| formula | symmetry | system | theory | remark | result | observed |
|---|---|---|---|---|---|---|
| interface between ReSi and AlGaN2(000-1) | - | - | r2SCAN with HSE06 band edges | this method failed its lab check | electron barrier 0.32 eV; hole barrier 3.86 eV | - |
| C16H12MnN2O4 (010) | P-1, triclinic | terminated by half a plane of H over half a plane of H and C | r2SCAN+rVV10 | - | outer atoms move out from slab middle (H) 0.02 Å | - |
| La6Bi3SbSe2 | C2/m, monoclinic | 121Sb Mössbauer spectrum | r2SCAN+rVV10 | - | isomer shift against InSb (Sb) 1.11 mm/s; quadrupole coupling (Sb) 0.94 mm/s; field gradient Vzz (Sb) -2.15 ×10²¹ V/m²; field gradient's asymmetry (Sb) 0.13 | - |
| ScHfZn | I4mm, tetragonal | - | DFT (r2SCAN) | - | interband ε2 (0.5 eV) 51; interband ε2 (0.75 eV) 45; interband ε2 (1 eV) 37; interband ε2 (1.25 eV) 30; interband ε2 (1.5 eV) 20; interband ε2 (2 eV) 17 | - |
| LaCr2Si2C | P4/mmm, tetragonal | - | DFT (r2SCAN) | - | energy of formation -0.42 eV/atom | - |
| Sr5(AsO4)3(O2) | P6_3/m, hexagonal | - | DFT (r2SCAN) | - | volume 14.7 Å³/atom | - |
| Ag3Br2Cl2 | P-1, triclinic | - | r2SCAN+rVV10 | - | mean Bader charge (Ag) 0.64 e; mean Bader charge (Br) -0.41 e; mean Bader charge (Cl) -0.55 e | - |
| YZrBi | P4/nmm, tetragonal | - | r2SCAN+rVV10 | - | nearest neighbours (Zr–Zr) 3.07 Å; nearest neighbours (Zr–Bi) 3.11 Å; nearest neighbours (Y–Bi) 3.16 Å | - |
| SrNb10SiO19 | P63 | - | DFT (r2SCAN) | - | mean Bader basin volume (Sr) 17.3 Å³; mean Bader basin volume (Nb) 11.2 Å³; mean Bader basin volume (Si) 2.8 Å³; mean Bader basin volume (O) 12.9 Å³ | - |
| ZrPt6In | P4/mmm | - | DFT (r2SCAN) | - | quadrupole coupling size (In) 30.6 MHz; highest NQR line (In) 5.10 MHz | - |
| Sr2SnS4 (001) | Ama2, orthorhombic | - | r2SCAN+rVV10 | - | surface energy 0.57 J/m2 | - |
| β-(AlxGa1−x)2O3 (x = 0.375)/β-Al0.75In0.5Ga0.75O3 heterojunction, strained to β-Ga2O3 (010) | - | - | a dielectric-dependent hybrid+SOC | - | electron barrier from the first layer into the second -0.791 eV; calculated first layer's gap 5.781 eV; calculated second layer's gap 4.960 eV | - |
| La6AsO12 | R-3, rhombohedral | - | DFT (r2SCAN) | - | elastic constant (C11) 182 GPa; elastic constant (C12) 103 GPa; elastic constant (C13) 81.3 GPa; elastic constant (C33) 206 GPa; elastic constant (C44) 46.5 GPa; elastic constant (C14) 5.2 GPa | - |
| rock-salt MgSe | Fm-3m, cubic | - | r2SCAN+rVV10 | - | calculated band gap 2.44 eV | MgSe (zinc blende, F-43m): band gap 4.05 eV (300 K) |
| Rb2BaUTe4 | P2/m, monoclinic | - | r2SCAN+rVV10 | - | mean electron mass 5.60 m_e | - |
| La2HfRh4As3 | P-4m2, tetragonal | - | DFT (r2SCAN) | - | colour CIELAB (L*) 73; colour CIELAB (a*) 4; colour CIELAB (b*) -2; colour CIELAB (C*) 5 | - |
| Sc6WBi2 | P-62m, hexagonal | - | DFT (r2SCAN) | - | resistivity times mean free path along worst axis 178 ×10⁻¹⁶ Ω m² | - |
| P6/mmm LaCu2(10-11) on Fm-3m MgO(100), fit 2 | - | - | r2SCAN+rVV10 | this method failed a lab check: work of separation | work of separation 0.679 J/m² | - |
| MnF2 | Pa-3 | - | r2SCAN+U | - | highest phonon frequency 473 cm-1; highest longitudinal phonon frequency at gamma 473 cm-1; mean phonon frequency 241 cm-1; Debye temperature of the mean phonon frequency 463 K; widest phonon gap 36 cm-1; zero point energy 44.9 meV/atom | MnF2 (rutile, P42/mnm): Debye temperature 402.7 K (300 K, from elastic constants, Hill average of single-crystal constants, pulse ultrasonic) |
| Ca5Ag6In | Immm | - | DFT (r2SCAN) | - | mean Bader basin volume (Ca) 14.7 Å³; mean Bader basin volume (Ag) 31.5 Å³; mean Bader basin volume (In) 24.9 Å³ | - |
| Y5Se2S5 | C2/m | - | DFT (r2SCAN) | - | daylight through a 10 nm film 87 %; width of hyperbolic range 0.57 eV; mean interband ε2 from 800 to 2500 nm 3.4 | - |
| Sn2Te3 | C2/m, monoclinic | - | DFT (LDA) | - | volume 30.5 Å³/atom | - |
| α-quartz SiO2 | - | diffusion of interstitial magnesium, q=+2 | hybrid DFT (HSE06) | this method missed its lab check | migration barrier (along [0 0 1]) 0.10 eV | - |
| V3OF11 | Pc, monoclinic | - | r2SCAN+U+rVV10 | - | gap slope with pressure -59.7 meV/GPa; calculated gap slope with log volume 1.48 eV; calculated least direct gap slope with log volume 1.20 eV; log moment slope with log volume 0.03; hydrostatic bulk modulus 24.8 GPa | - |